crystal; symmetry; system; method; median phonon mean free path for heat conduction [nm]; median vg of heat-carrying phonons [km/s]; median lifetime of heat-carrying phonons [ps]
ZrGeSeS3; Cmc2_1, #36; at 300 K; r2SCAN+rVV10; 49; 2.3; 20
W3MoSe8; P-6m2; at 300 K; r2SCAN+rVV10; 140; 2.6; 48